Si2N2ICl (P21) | r2SCAN+rVV10 | mass density: 3.36 g cm⁻³ | signed distance to the hull of all other phases (positive above): 31 meV per atom | cohesion energy: 4.82 eV per atom
Li2Si5O11 (Aem2) | r2SCAN+rVV10 | mass density: 2.49 g cm⁻³ | signed distance to the hull of all other phases (positive above): 12 meV per atom | cohesion energy: 6.21 eV per atom
TcCl4 (technetium tetrachloride) (No. 64) | r2SCAN+rVV10 | mass density: 3.48 g cm⁻³ | cohesion energy: 3.36 eV per atom [experiment: TcCl4 (Pbca): density = 3.3 g/cm³]
BaHgGeSe4 (No. 40) | r2SCAN+rVV10 | mass density: 5.77 g cm⁻³ | signed distance to the hull of all other phases (positive above): -9 meV per atom | cohesion energy: 3.50 eV per atom [experiment: density = 5.812 g/cm³ (orthorhombic, 153 K, calculated from lattice parameters, X-ray)]